Within EAM (force field), CsCl-type TiCo is found to have a unit cell volume of 28.36 Å³ and a number of atoms in the cell of 2. Within HISS, Hf5Ir (C2/m) is found to have a unit cell volume of 251.4 Å³ and a number of atoms in the cell of 12. Within PET-OMAD-S (machine-learned potential), Ti3TaNb2GeSi2 (Amm2) is found to have a unit cell volume (18 atoms) of 282.9 Å³. Cu5Sn (P2/m) was studied in DFT (LDA), where its unit cell volume equals 76.20 Å³ and its number of formula units Z equals 1. Within DFT-PBEsol, NaPCO (R3m) is found to have a unit cell volume (hexagonal axes) of 248.9 Å³ and a number of formula units Z of 3. InGaAsSb (R3m) was studied in SevenNet-0 (machine-learned potential), where its unit cell volume (hexagonal axes, 12 atoms) equals 357.6 Å³. CuAl6 (C2/m) was studied in DFT-PBEsol, where its unit cell volume equals 215.4 Å³ and its number of atoms in the cell equals 14. (COS)(CO2)8 (Cm) was studied in r2SCAN+D3, where its unit cell volume equals 824.0 Å³ and its number of formula units Z equals 2.